Formula & Symmetry & Case & Theory & Remark & Result \\
\hline
Mo1 Si2 Ti1 & C2/m & - & DFT (PBEsol) & - & VRH Poisson's ratio 0.324; longitudinal sound velocity v_l (polycrystalline) 6.789 km s⁻¹; speed of sound (shear waves, polycrystal) 3.466 km s⁻¹; Debye temperature from elastic constants 477.9 K \\
Mo1 N2 Zn1 & P6₃/mmc & 300 K & r2SCAN meta-GGA & - & median group velocity v_g of the heat carriers in the most thermally resistive direction 3.4 km s⁻¹; median relaxation time of heat-carrying phonons along the lowest-κ direction 6.4 ps \\
Bi1 F1 Mg1 Sr1 & P4/nmm & - & r2SCAN with spin–orbit coupling & The undoped crystal's own electrons and holes change the coefficient by 10 μV/K or more up to 10¹⁸ per cm³ at 900 K, and the second set's often at heavier doping and lower temperature too. Those values hang on the gap, and on giving electrons and holes the same relaxation time. r2SCAN usually makes a gap too narrow. HSE06 gives these bands a gap of 0.78 eV & intrinsic carrier density at 600 K 2.3e+16 per cm³; intrinsic carrier density at 900 K 5.8e+17 per cm³ \\
C1 Se3 Y4 & I4/mmm & - & r2SCAN meta-GGA & - & electronic DOS at the Fermi energy 0.34 per eV per atom \\